Calculated properties

Compound; Symmetry; Case; Theory; Remark; Result
SrRhIr2Ga4; R-3m; -; r2SCAN; -; bulk modulus B0 107 GPa
AgSn2Se3(010) slab; Immm; 11.4 Å film; r2SCAN-L; -; theoretical band gap Eg 0.0 eV
AgAl; Fmm2; -; HSE06; -; density of states within about 0.4 eV of the Fermi energy 0.303 states/eV per atom
BaMn(SO4)2; R-3; -; r2SCAN+U; -; "vibrational free energy at 50 K 87 meV/atom; vibrational free energy at 100 K 85 meV/atom; vibrational free energy at 200 K 75 meV/atom; vibrational free energy at 298 K 57 meV/atom; vibrational free energy at 600 K -27 meV/atom; vibrational free energy at 1000 K -191 meV/atom"
Fm-3m Au(111) on P63mc PbI2(0001) [4H polytype]; -; -; r2SCAN+rVV10; -; "minimum distance across the interface d_min 3.13 Å; interface dipole potential step ΔV 0.849 eV"
Ti8MnSi2; Immm; -; r2SCAN; -; mean atomic volume 16 Å3/atom
YMgCu4; F-43m; -; r2SCAN; -; bulk modulus B0 103 GPa
Ba3Pd8Bi; R3m; -; r2SCAN; -; D(EF) 0.59 per eV per atom
lithium nitride hydride; I4_1/a; -; HSE06; -; theoretical band gap Eg 3.0 eV
CdHfN2; P3m1; -; r2SCAN; without LO-TO splitting; highest Γ-point phonon frequency 666 1/cm
BaSnGe; P2_1/c; -; r2SCAN; -; formation energy per atom -0.6 eV atom⁻¹
ScGe3O6H3; R3m; -; vdW-DF-cx; doubtful; hole effective mass (harmonic mean over directions) 3.917 mₑ
Sr2Zn3(PO4)2(TeO3)2; P21/c; holes; HSE06 + SOC; The holes are so heavy that they may hop rather than move in bands, which the calculation assumes; "thermoelectric power at 300 K and a carrier density of 1e+18 cm⁻³ 753 μV K⁻¹; thermoelectric power at 300 K and a carrier density of 1e+19 cm⁻³ 555 μV K⁻¹; thermoelectric power at 300 K and a carrier density of 1e+20 cm⁻³ 356 μV K⁻¹; thermoelectric power at 300 K and a carrier density of 1e+21 cm⁻³ 152 μV K⁻¹"
PtPdSi2; P2_1/m; +2.4% biaxial strain in the (010) plane; r2SCAN; -; mean atomic volume 15 Å3/atom
Ti4RhPt3; Pm; -; r2SCAN; metallic, and in good metals electrons carry most of the heat; "bulk modulus divided by modulus of rigidity 2.92; longitudinal wave velocity 4.80 km/s; transverse elastic wave velocity vt 2.33 km/s; vm 2.61 km/s; Debye temperature (ΘD) 310 K; κ_min 0.83 W/m-K"
ScV3O9; C2/c; -; r2SCAN+U; -; mean atomic volume 16 Å3/atom